DFT results

r²SCAN predicts that Rh3CuGa6 (space group No. 156) has a unit cell volume of 153.4 Å³ and a number of formula units Z of 1.
PBEsol predicts that KLiPdCl6 (space group P312) has a unit cell volume of 235.7 Å³ and a number of formula units Z of 1.
r²SCAN predicts that TmCr6GaGe5 (space group Pm) has a unit cell volume of 203.6 Å³ and a number of atoms in the cell of 13.
r2SCAN+rVV10 gives Ba3Sr2Ti5O15 (space group No. 12) a unit cell volume of 616.0 Å³ and a number of atoms in the cell of 50.
MACE-MPA-0 (machine-learned potential) predicts that In4TiVF2Cl8 (space group I4/mmm) has a unit cell volume (Z = 2) of 886.1 Å³ and a volume per atom of 27.69 Å³.
r²SCAN gives Sr16W8O39S (space group P1) a unit cell volume of 919.0 Å³, a number of formula units Z of 1 and a volume per atom of 14.36 Å³.
r²SCAN gives Ta2CrMn2Re (space group No. 12) (remark: doubtful) a unit cell volume (Z = 2) of 173.7 Å³.
MACE-MPA-0 (machine-learned potential) predicts that Na2YBiTe4 (space group P2/m) has a unit cell volume (8 atoms) of 263.8 Å³.
r2SCAN+rVV10 predicts that CuFeBr2I2 (space group No. 1) has a unit cell volume (Z = 1) of 187.3 Å³.
r2SCAN+rVV10 predicts that Zr5Ti9S28 (space group No. 10) has a unit cell volume of 863.9 Å³ and a number of formula units Z of 1.
r²SCAN predicts that Sr2Ga2TaSbO10 (space group No. 2) has a unit cell volume of 215.5 Å³ and a number of atoms in the cell of 16.
SG4 predicts that Sr3BiBr3 (space group No. 221) has a unit cell volume (Z = 1) of 264.1 Å³ and a volume per atom of 37.72 Å³.
r²SCAN gives ScHf2Mn9 (space group No. 1) a unit cell volume of 193.1 Å³ and a number of formula units Z of 1.
PBEsol predicts that Ti3C (space group No. 71) has a unit cell volume of 113.7 Å³ and a number of atoms in the cell of 8.
r²SCAN gives KNp2Te6 (space group No. 71) a unit cell volume of 640.7 Å³ and a number of formula units Z of 2.
EAM (force field) predicts that Cu5AgNi2 (space group I4/mmm) has a unit cell volume of 199.8 Å³ and a number of formula units Z of 2.